Computed values

hexagonal In2 Se1 Te1 [P-6m2, hexagonal] by HSE06 with spin–orbit coupling → undoped Seebeck coefficient (300 K) -329 μV/K, undoped Seebeck coefficient (600 K) -192 μV/K, undoped Seebeck coefficient (900 K) -145 μV/K
CaRu2Ge2 [I4/mmm] by r2SCAN → magnetic moment 0.00 μB/atom
triclinic Cl8 Hg2 K1 Tl1 [P-1, triclinic] by r2SCAN+rVV10 → field gradient Vzz (K) -1.99 ×10²¹ V/m², field gradient's asymmetry (K) 0.30, quadrupole coupling size (K) 2.90 MHz, highest NQR line (K) 1.47 MHz, field gradient Vzz (Tl) 39.5 ×10²¹ V/m², field gradient's asymmetry (Tl) 0.62
rhombohedral Hg1 Se2 Zn1 [R3m, rhombohedral] by PBEsol → lowest optical phonon at the zone centre (negative if imaginary) 19.54 cm⁻¹
tetragonal Ni5 Se1 Zn1 [P4/mmm, tetragonal] by HSE06 → theoretical band gap 0.00 eV
EuPd2(SO4)4 [C2/m] by r2SCAN → mean Bader charge (Eu) 2.27 e, mean Bader charge (Pd) 1.17 e, mean Bader charge (S) 4.08 e, mean Bader charge (O) -1.31 e
tetragonal SiS2 [I-42d, tetragonal], O substitutional on S, at the chemical potential limit most favorable to the defect by r2SCAN with HSE06 band edges → formation energy with Fermi level at valence band top (charge +1) 0.31 eV, formation energy with Fermi level at valence band top (charge 0) 0.51 eV, formation energy with Fermi level at valence band top (charge -1) 4.85 eV
amorphous Ge35S50Te15 by r2SCAN+rVV10 (remark: a learned potential made the glass; this method failed its lab check; its conductivities tend to be low) → Allen-Feldman thermal conductivity (100 K) 0.155 W/(m K), Allen-Feldman thermal conductivity (150 K) 0.171 W/(m K), Allen-Feldman thermal conductivity (200 K) 0.179 W/(m K), Allen-Feldman thermal conductivity (250 K) 0.184 W/(m K), Allen-Feldman thermal conductivity (400 K) 0.190 W/(m K), Allen-Feldman thermal conductivity (500 K) 0.192 W/(m K)
monoclinic Au2 F8 Ni1 [C2, monoclinic] by r2SCAN+U+rVV10 → electron mass (along a) 1.3 m_e, electron mass (along b) 2.3 m_e
tetragonal Au1 Hf1 Mo1 Zr1 [P4mm, tetragonal] by r2SCAN → colour CIELAB (L*) 76, colour CIELAB (a*) 0.00, colour CIELAB (b*) 0.00, colour CIELAB (C*) 0.00
monoclinic B4 O8 U1 [C2/c, monoclinic], 300 K by r2SCAN+U → frequency below which heat is carried (50%) 69 cm-1, frequency below which heat is carried (90%) 396 cm-1
rhombohedral Hg1 O2 Ra1 [R-3m, rhombohedral] by r2SCAN+rVV10 → energy above hull 0.0 meV/atom, cohesive energy 3.72 eV/atom, density 7.55 g/cm³, formation energy with spin-orbit coupling -1.708 eV/atom
CoFeN2 [R3m] by r2SCAN with spin–orbit coupling → magnetic anisotropy constant 1.41 MJ/m³, magnetic anisotropy energy 0.18 meV per magnetic atom
GeIrTe4 [C2/m] by r2SCAN+rVV10 → theoretical band gap with spin-orbit coupling 0.00 eV
monoclinic Ge2 S1 Se1 [P2_1/m, monoclinic], interstitial H by DD-RSH-CAM → transition level above valence band (+1/-1) 0.82 eV, transition level below conduction band (+1/-1) 0.68 eV
rhombohedral Mg1 Zr2 [R-3m, rhombohedral] by r2SCAN → shear modulus 45.0 GPa, Young's modulus 112 GPa, Poisson ratio 0.24, density 4.87 g/cm³, hydrostatic bulk modulus 71.9 GPa, universal anisotropy index 0.06
monoclinic C2 O6 V1 [C2/c, monoclinic] by r2SCAN+U → magnetisation 0.10 T
trigonal Fe2 I8 Na1 Rb1 [P-3, trigonal] by HSE06 → theoretical band gap 2.33 eV
rhombohedral Cu3 Na3 P2 [R-3m, rhombohedral] by r2SCAN → volume 18.3 Å³/atom
orthorhombic Al1 Co1 Er1 Ga1 [Cmc2_1, orthorhombic] by PET-OMat-S (machine-learned potential) → bulk modulus 91 GPa
K2YbCdAs2 [P-4m2] by r2SCAN+rVV10 → band centre from the valence band top (filled shells, Cd 4d) -9.53 eV, electrons per atom (filled shells, As 4s) 1.6, band centre from the valence band top (filled shells, As 4s) -10.87 eV, electrons per atom (filled shells, As 4p) 4.3, band centre from the valence band top (filled shells, As 4p) -2.56 eV
triclinic Fe1 Na4 O4 [P-1, triclinic] by r2SCAN+U → magnetic moment 0.00 μB/atom
Ca2LaZn2 [Cmcm] by r2SCAN → field gradient Vzz (La) -4.14 ×10²¹ V/m², field gradient's asymmetry (La) 0.09, quadrupole coupling size (La) 20.6 MHz, highest NQR line (La) 4.42 MHz
orthorhombic Ga1 Pt1 V1 [Cmcm, orthorhombic], -3% axial strain in the [010] direction by PBEsol → magnetic moment 0.00 μB/atom